Computed values

* SrTi2O5 [Cmcm]: r2SCAN conventional cell volume 390.4 Å³, number of formula units Z 4, volume per atom 12.20 Å³
* monoclinic Al3W2Mo [P2/m, monoclinic]: r2SCAN conventional cell volume (Z = 1) 92.54 Å³
* orthorhombic Hg4SSeTe2 [Amm2, orthorhombic]: PET-OMAD-S (machine-learned potential) conventional cell volume 491.8 Å³, number of atoms in the cell 16
* tetragonal K2MgBr2Cl2 [I4/mmm, tetragonal]: LDA conventional cell volume (Z = 2) 370.1 Å³